First-principles data

## MgIn2Te4 in I-42m
HSE results
calculated band-gap energy: 1.40 eV

## tetragonal Cs2Tl3I5Br2 in P4/mmm, tetragonal
HSE results
calculated band-gap energy: 1.31 eV

## (100) monoclinic Li4Mg surface in C2/m, monoclinic, 6.8-Å-thick slab
LDA results
calculated band-gap energy: 0.00 eV

## ZnGa2SnP4 in Pm
HSE results
calculated band-gap energy: 1.55 eV

## L12 scandium trialuminide, at the lattice parameters of ScGa3
PBEsol+SOC results
calculated band-gap energy: 0.00 eV

## tetragonal Mg6SbPN2 in I4/mmm, tetragonal
DD-r²SCANH with spin-orbit coupling results
calculated band-gap energy: 1.83 eV

## tetragonal Cs2CuAuI6 in I4/mmm, tetragonal
HSE results
calculated band-gap energy: 1.27 eV

## monoclinic Na2PbMgO4 in P2/m, monoclinic
GGA-PBEsol results
calculated band-gap energy: 1.47 eV